According to r2SCAN, orthorhombic La2NiPt in Amm2, no. 38 has a states at the Fermi level per eV per atom of its element (La 5d) of 0.88, a states at the Fermi level per eV per atom of its element (La 4f) of 0.088, a states at the Fermi level per eV per atom of its element (Ni 3d) of 0.29 and a states at the Fermi level per eV per atom of its element (Pt 5d) of 0.12.

At the r2SCAN level, a (01-12)-oriented surface of rhombohedral TlAgO2 in R-3m, no. 166 (O-terminated, with TlAg beneath) shows an outer atoms move out from slab middle (O) of -0.04 Å.

According to HSE06, tetragonal Pb4ZnSe2Te3 in I4mm, no. 107 has a formation energy of -0.43 eV per atom.

According to PBEsol+DMFT, Na2NiFeF7 in Imma (remark: not the ground state) has a largest lasting moment of a d shell in the paramagnet of 4.829 μB and a largest instantaneous moment of a d shell of 4.845 μB.

At the HSE06 level, a vacancy on the O sublattice in tetragonal Zr3TiO8 in I-42m, no. 121 (Wyckoff site 8i, x = 0.21, y = 0.21, z = 0.16) (remark: further charges may be stable) shows a transition level above valence band (+2/0) of 4.12 eV and a transition level below conduction band (+2/0) of 1.01 eV.

According to r2SCAN, monoclinic Sr3CaNp2N6 in C2/m, no. 12 has an electron density of states mass of 0.83 m_e, an effective density of conduction states at 300 K of 1.9e+19 per cm³, a distance to the next conduction band of its spin of 0.21 eV, a hole mass of 15 m_e, a hole density of states mass of 8.6 m_e and an effective density of valence states at 300 K of 6.3e+20 per cm³.

According to r2SCAN, orthorhombic Mn4SiAsP2 in Pmm2, no. 25 has a magnetic moment of 0.00 μB per atom.

According to r2SCAN, tetragonal Mg2RhAg in P4/mmm, no. 123 has a shear modulus of 28.9 GPa, a Young's modulus of 79.0 GPa, a Poisson ratio of 0.37, a density of 6.70 g/cm³, a hydrostatic bulk modulus of 98.4 GPa and a universal anisotropy index of 16.

At the HSE06 level, a H interstitial defect in hexagonal BaAl(BO3)F2 in P-62c, no. 190 shows a transition level above valence band (+1/-1) of 4.90 eV and a transition level below conduction band (+1/-1) of 3.40 eV.

At the HSE06 level, Al on Zn's site in HgZn2S3 in Fdd2 (site 8a at 0 0 1.0) shows a transition level above valence band (+1/0) of 2.09 eV and a transition level below conduction band (+1/0) of 0.02 eV.

According to r2SCAN, K4Ru(NO2)6 in R-3 has a mean Bader basin volume (K) of 19.9 Å³, a mean Bader basin volume (Ru) of 12.4 Å³, a mean Bader basin volume (N) of 7.2 Å³ and a mean Bader basin volume (O) of 15.7 Å³.

At the r2SCAN+rVV10 level, monoclinic C3H12Li2N6O7S in C2/c, no. 15 shows a nearest neighbours (N–H) of 1.01 Å, a nearest neighbours (C–O) of 1.25 Å, a nearest neighbours (O–S) of 1.48 Å and a nearest neighbours (Li–O) of 1.88 Å.